BaPrZnSbO$_6$ in Pc
functional: r2SCAN meta-GGA
theoretical density: 7.04 g cm⁻³
energy above the lowest-energy combination of other phases: 25 meV atom⁻¹

La$_3$Bi$_5$O$_{12}$ in I-43m
functional: r²SCAN shifted to the HSE06 gap
direct optical absorption onset E$_{onset}$ at 10 μm⁻¹: 4.12 eV
589 nm absorption coefficient due to k-conserving transitions: 0.00 per μm
limiting efficiency of a 0.5-micrometre-thick solar cell based on the direct absorption spectrum: 0.1 %

Ti$_3$Cr$_2$Ge$_3$ in P6$_3$/mcm
functional: r2SCAN meta-GGA
V$_{zz}$ at the Ti nucleus: -1.65 ×10²¹ V/m²
EFG asymmetry parameter η at the Ti site: 0.86
Ti NQCC (absolute value): 9.83 MHz
highest Ti NQR frequency: 1.94 MHz
V$_{zz}$ at the Cr nucleus: -0.88 ×10²¹ V/m²
EFG asymmetry parameter η at the Cr site: 0.00

Ca$_6$S$_5$ in C2/m, calculated at 300 K
functional: r²SCAN+rVV10
lattice thermal conductivity (k$_L$): 12 W/(m·K)
k$_L$ (no isotope scattering): 12 W/(m·K)
lattice thermal conductivity including grain-boundary scattering (100 nm grains): 7.2 W/(m·K)
thermal diffusivity of the lattice: 7.5 mm²/s
isochoric heat capacity Cv: 1.55 MJ/(m³ K)
heat-capacity-weighted mean anharmonic linewidth relative to frequency (%): 0.62

LaPd$_2$O$_4$ in I4$_1$/a, neutral lanthanum vacancy (V$_\text{La}$), 28-atom simulation cell, with respect to the elemental phases
functional: TM
remark: doubtful: it includes the strain energy of another functional's geometry
formation energy: 11.98 eV

Sc$_3$Rh$_3$Ge$_2$Si in P-62m
functional: r2SCAN meta-GGA
imaginary dielectric function ε$_2$ (interband only) at 3 eV: 20
imaginary dielectric function ε$_2$ (interband only) at 5 eV: 8.9

Hf$_3$Zr$_3$PtBi$_2$ in P-62m
functional: r2SCAN meta-GGA
formation enthalpy: -0.57 eV per atom

antifluorite silver telluride
functional: the RPA on formation and cohesion (on r²SCAN's orbitals)
formation energy E$_f$ at the RPA level: -0.03 eV per atom
RPA cohesive energy: 2.60 eV per atom
expt.: Ag2Te (P21/c): formation enthalpy -37.24 kJ/mol, cohesive energy 2.82 eV per atom (heats of formation)

orthorhombic Pt$_2$Ge$_3$(001)/rhombohedral KErS$_2$(0001) interface
functional: r²SCAN+rVV10
remark: this method failed a lab check: work of separation
work of separation: 0.34 J/m2

ZnAl2Te4 in I-4, In on Zn's site
functional: HSE06 hybrid DFT
remark: further charges may be stable
(-1/+1) charge transition level above the VBM: 1.86 eV
(-1/+1) charge transition level below the CBM: 0.59 eV

monocalcium aluminate in P2$_1$/m, bromine at the oxygen position (Br$_\text{O}$) (site 3 of 4), 1-in-16 replacement
functional: HSE06 hybrid DFT
calculated widest gap in the density of states around E$_F$: 4.899 eV
calculated energy separation between the highest filled and lowest empty states: 1.391 eV
net spin magnetic moment per cell: 1 μB
largest on-site spin moment: 0.110 μB

TeSe2 in C2, electrons
functional: HSE06 + spin-orbit coupling
S (600 K, doping 1e+18 cm⁻³): -461 uV/K
S (600 K, doping 1e+19 cm⁻³): -273 uV/K
S (600 K, doping 1e+20 cm⁻³): -147 uV/K
S (600 K, doping 1e+21 cm⁻³): -97 uV/K